Simulation summary

formula  symmetry  functional  remark  result
Na2Cu5Si4O14  P-1  r²SCAN  -  unit cell volume (Z = 1) 299.5 Å³
tetragonal Y-Mn-Sn compound YMn2Sn2  I4/mmm, No. 139  r²SCAN  not the ground state; doubtful  cell volume V (10 atoms) 225.5 Å³
orthorhombic lithium mercury sulfide (Li10Hg2S7)  Fmm2, No. 42  r²SCAN  -  unit-cell volume 1361 Å³; number of formula units Z 4; volume per atom 17.91 Å³
Rh3In2P  P4132  PBEsol  -  cell volume V 372.5 Å³; number of formula units Z 4; volume per atom 15.52 Å³